* LiIr$_{2}$Si in Fm-3m, #225: SevenNet-0 (machine-learned potential) unit cell volume 197.2 Å³, number of atoms in the cell 16
* Ti2TaNbN4 in I4/mmm: mBEEF volume of the conventional unit cell (16 atoms) 160.2 Å³
* Mn5S6 in C2/m: r2SCAN unit-cell volume (22 atoms) 398.6 Å³
* Nb$_{2}$RuAg in P4/mmm, #123: PBEsol conventional cell volume (4 atoms) 63.80 Å³